Computed values

| Formula | Symmetry | System | Functional | Remark | Result | measured |
|---|---|---|---|---|---|---|
| IrSe2 | P-1 | - | r2SCAN+rVV10 shifted to the HSE06 gap | - | refractive index at 589 nm approximately along c* 3.23; index of refraction at 25° to the b-axis for a wavelength of 589 nm 4.76; n (λ = 589 nm, E at 17° to a) 5.01 | - |
| tetragonal Ba₂GeTe₂F₂ | P4̄m2 | - | r2SCAN and r2SCAN+rVV10 | - | highest polar longitudinal optical phonon frequency 322 1/cm | - |
| orthorhombic RbCa₂ReN₄ | Pmn2₁ | - | r²SCAN | - | Ca quadrupolar coupling magnitude 2.99 MHz; highest ν_NQR(Ca) 0.579 MHz; rhenium electric field gradient (Vzz) 6.49 ×10²¹ V/m²; Re quadrupolar asymmetry parameter ηQ 0.70; Re quadrupolar coupling magnitude 304 MHz; highest ν_NQR(Re) 84.6 MHz | - |
| tetragonal Sr₂V₅O₉ | P4/mmm | non-spin-polarized | r²SCAN | - | E_f -2.75 eV per atom | - |
| trigonal Mg₂YAs₂ | P3̄m1 | - | r²SCAN | - | E_f -1.04 eV per atom | - |
| tetragonal LaYAg₂As₄ | P4mm | - | r²SCAN | - | D(EF) 0.22 per eV per atom | - |
| cubic Fe₃Cd | Pm3̄n | - | PBEsol | - | E_f 0.39 eV per atom | - |
| cubic Sr₂Sn | Fm3̄m | - | r²SCAN | - | convex hull distance ΔE_hull 16 meV atom⁻¹; cohesive energy Ec 3.02 eV per atom; D_calc 3.80 g/cm3; E_form (SOC) -0.739 eV per atom | Sr2Sn (NiSiTi type, Pnma): density 4.29 g/cm³ (X-ray diffraction) |
| RhAl₀.₅Mn₀.₅ | Pm3̄m | chemically disordered alloy | r²SCAN | - | mixing energy -33.7 meV atom⁻¹; regular-solution interaction parameter -0.270 eV per shared site; total spin moment per atom 0.00 μB per atom; D_calc 8.78 g/cm3; unit-cell volume increase over the Vegard value 0.2 % | - |
| cubic GaAl₃Sb₄ | P4̄3m | - | GLLB-SC | - | average electron effective mass 0.12 m_e | - |
| monoclinic RbAgMoO₄ | P2₁/m | - | r²SCAN | - | energy offset between the first and second valence bands 0.00 eV | - |
| Sr2Ir | Fm-3m | (211) surface | r²SCAN | - | work function φ 2.47 eV | - |
| phenacite-type trigermanium tetranitride | - | S_N, Wyckoff position 6h (0.33, 0.3, 0.25) | r2SCAN with HSE06 band edges | further charges may be stable | ZPL energy for hole capture by the 0 charge state 3.32 eV; Franck-Condon shift dFC for capture of a hole by a center of charge 0 1.71 eV; average phonon energy ⟨ħω⟩ for hole trapping at a defect of charge 0 41 meV; Huang–Rhys factor (lower bound) for hole capture in the 0 charge state 42.1 | - |
| SrIrAl11 | C2/m | - | r²SCAN | - | V/N 17.3 Å^3/atom | - |
| trigonal CoPtGeAs | P3m1 | - | HSE06 | - | computed VBM–CBM gap 0.00 eV | - |
| trigonal RuPt₃Ni₄Ge₄ | P3m1 | - | PET-OMat-S (machine-learned potential) | doubtful: it relaxed to a cell whose proportions differ from the given one's by over 8%; without LO-TO splitting | ω_max(Γ) 290 1/cm | - |
| Ba2ZnO2Cl2 | C2/m | - | SevenNet-l3i5 (machine-learned potential) | - | lowest optical-branch frequency at the BZ center (negative for an imaginary mode) 58.73 1/cm | - |
| tetragonal Sc₃AgIn₂ | P4/mmm | - | r²SCAN | - | silver electric field gradient (Vzz) 5.24 ×10²¹ V/m²; Ag quadrupolar asymmetry parameter ηQ 0.00; indium electric field gradient (Vzz) -9.33 ×10²¹ V/m²; In quadrupolar asymmetry parameter ηQ 0.00; In quadrupolar coupling magnitude 174 MHz; highest ν_NQR(In) 29.0 MHz | - |
| AlSb | F-43m | +1.5% shear strain between [110] and [001] | LDA | - | lowest optical-branch frequency at the BZ center (negative for an imaginary mode) 314.7 1/cm | - |
| tetragonal MgNiRh₄In₂ | P4/mmm | - | r²SCAN | - | Im ε_inter at ħω = 0.5 eV 31; Im ε_inter at ħω = 0.75 eV 38; Im ε_inter at ħω = 1 eV 44; Im ε_inter at ħω = 1.25 eV 38; Im ε_inter at ħω = 1.5 eV 29; Im ε_inter at ħω = 2 eV 23 | - |
| amorphous B39H35N26 at 1.960 g/cm³ | - | - | r2SCAN+rVV10 | a learned potential made the glass | hydrostatic pressure 6.2 GPa | - |
| GaAs (gallium monoarsenide) | - | N_As–N_As center | r²SCAN | - | Eb (energy cost of separating the pair) for (N_As-N_As) (q = 0) formed from N_As (q = 0) + N_As (q = 0) -0.24 eV | - |
| tetragonal LaTa₂Al₄ | I4/mmm | - | r²SCAN | - | plasma frequency 3.53 eV; vF,rms 3.86 ×10⁵ m/s; ρ0 × λ 17.1 ×10⁻¹⁶ Ω m²; ħω_p,min 3.11 eV; largest principal plasma frequency 4.26 eV; ρλ product along the best axis 12.9 ×10⁻¹⁶ Ω m² | - |
| hexagonal CaAg₃Al₂ | P6/mmm | - | r²SCAN | - | V/N 19.7 Å^3/atom | - |